MgTe2O5(010) [Pbcn]/InN(10-10) [P63mc] interface by r2SCAN+rVV10 with HSE06 band edges → valence offset (film less substrate) -0.106 eV, conduction offset (film less substrate) 2.48 eV
Ba3GeSe5 (Pnma) by HSE06 hybrid DFT → calculated band gap 2.4 eV
C2H7CeO8S (P-1) by r2SCAN+rVV10 → elastic constant (C44) 13.0 GPa, elastic constant (C55) 25.0 GPa, elastic constant (C66) 19.3 GPa, elastic constant (C14) 1.5 GPa, elastic constant (C15) 0.9 GPa, elastic constant (C16) 0.8 GPa
B2Mo2Os (Pnnm) by r2SCAN meta-GGA → mean interband ε2 from 800 to 2500 nm 62
MoS4W (Cmm2) by r2SCAN + SOC (remark: The undoped crystal's own electrons and holes change the coefficient by 10 μV/K or more up to 10¹⁸ per cm³ at 900 K, and the second set's often at heavier doping and lower temperature too. Those values hang on the gap, and on giving electrons and holes the same relaxation time. r2SCAN usually makes a gap too narrow. HSE06 gives these bands a gap of 1.49 eV) → undoped carriers of each sign (600 K) 3.1e+15 per cm³, undoped carriers of each sign (900 K) 2e+17 per cm³
Cu2DySi2 (I4/mmm) by GGA-PBEsol → spin polarisation near the Fermi level -83.60 %, largest spin moment on one atom 4.652 μB; vs observed: ordered moment 8.3 μB (for Dy)
C13H12Br2N4OPb (P-1) by r2SCAN+rVV10 → energy above hull 219 meV/atom, cohesive energy 4.88 eV/atom, density 2.70 g/cm³, formation energy with spin-orbit coupling -0.132 eV/atom
Br8Cs3Hg2Tl (P-3m1) by r2SCAN+rVV10 → mean Bader basin volume (Cs) 43.1 Å³, mean Bader basin volume (Tl) 28.7 Å³, mean Bader basin volume (Hg) 26.8 Å³, mean Bader basin volume (Br) 43.3 Å³